{"formula": "HfVS₂Se₂", "case": "2D sheet", "xc": "PBEsol", "remark": "doubtful", "E_vac − EF [eV]": 5.55}
{"formula": "MoPd6Al", "sg": "P4/mmm", "xc": "HSE06", "formation energy per atom [eV atom⁻¹]": -0.43}
{"formula": "zircon-type ZrSiO₄(100) surface", "xc": "r2SCAN", "E_vac − E_VBM [eV]": 7.73}
{"formula": "orthorhombic Sc₈Fe₂Zn", "sg": "Imm2, orthorhombic", "xc": "r2SCAN", "total magnetic moment per atom [μB/atom]": 0.00}
{"formula": "rhombohedral Bi₂Ge₃Se₆", "sg": "R3m, rhombohedral", "xc": "r²SCAN + spin-orbit coupling", "remark": "The undoped crystal's own electrons and holes change the coefficient by 10 μV/K or more up to 10²⁰ per cm³ at 300 K, up to 10²¹ at 600 K and up to 10²¹ at 900 K, and the second set's often at heavier doping and lower temperature too. Those values, of which some even have their sign reversed, hang on the overlap, and on giving electrons and holes the same relaxation time. r2SCAN can close a real gap. HSE06 gives these bands no gap", "ratio of electrical conductivity to relaxation time at 300 K without doping [×10¹⁸ per Ω m s]": 34, "ratio of electrical conductivity to relaxation time at 600 K without doping [×10¹⁸ per Ω m s]": 33, "ratio of electrical conductivity to relaxation time at 900 K without doping [×10¹⁸ per Ω m s]": 33}
{"formula": "tetragonal CaLa₄Se₅", "sg": "I4/m, tetragonal", "xc": "r²SCAN+rVV10", "volume [Å^3/atom]": 27.6}
{"formula": "orthorhombic RbAgHgTe₂(101) surface", "sg": "Pnma, orthorhombic", "xc": "r²SCAN+rVV10", "surface energy per unit area [J m-2]": 0.36}
{"formula": "cubic SrLaPd₄(100) surface", "sg": "F4̄3m, cubic", "case": "terminated by half a plane of La, with 2 Pd beneath", "xc": "r2SCAN", "scalar surface stress ½ Tr f (positive if tensile) [N/m]": 1.1}